DFT results

* tetragonal LaGeBi2 [P4/mmm]: HSE06 hybrid DFT unit cell volume (4 atoms) 111.7 Å³, volume per atom 27.94 Å³
* monoclinic Ga2NAs [Cm]: DFT (PBEsol) unit cell volume (24 atoms) 391.9 Å³
* monoclinic LuInSe2 [Cm]: BEEF-vdW unit cell volume 232.0 Å³, number of atoms in the cell 8, volume per atom 29.01 Å³
* Tb2MnSe4 [Fd-3m]: r2SCAN meta-GGA unit cell volume (Z = 8) 1563 Å³
* SrCa3S4 [Cmmm]: DFT (PBEsol) unit cell volume 374.3 Å³, number of atoms in the cell 16, volume per atom 23.39 Å³
* MgTiN2 [R-3m]: HSE06 hybrid DFT unit cell volume (hexagonal axes) 116.2 Å³, number of atoms in the cell 12
* hexagonal PdFe2 [P63/mmc]: EAM (force field) unit cell volume 78.50 Å³, number of atoms in the cell 6
* monoclinic chromia [C2/m]: r2SCAN+U unit cell volume (20 atoms) 205.8 Å³
* trigonal Rh3Co7 [P3m1]: PET-OMat-S (machine-learned potential) unit cell volume (10 atoms) 119.7 Å³, volume per atom 11.97 Å³
* monoclinic Li2CeBr2Cl4 [C2/m]: r2SCAN+rVV10 unit cell volume (18 atoms) 461.2 Å³
* Co2Ag3Cu [P2/m]: MACE-MPA-0 (machine-learned potential) unit cell volume 89.78 Å³, number of formula units Z 1, volume per atom 14.96 Å³
* NaCuNiF6 [P-31c]: r2SCAN+U unit cell volume (18 atoms) 220.5 Å³, volume per atom 12.25 Å³
* monoclinic InGaAl2BP5 [Cm]: r2SCAN meta-GGA unit cell volume (Z = 2) 387.3 Å³
* Co4Be2GeSi [P4/mmm]: r2SCAN meta-GGA unit cell volume 78.08 Å³, number of atoms in the cell 8, volume per atom 9.760 Å³
* monoclinic PdZrF8 [C2/c]: r2SCAN+rVV10 unit cell volume 551.2 Å³, number of formula units Z 4, volume per atom 13.78 Å³
* zircon-type scandium vanadate [I41/amd]: r2SCAN meta-GGA unit cell volume (Z = 4) 281.3 Å³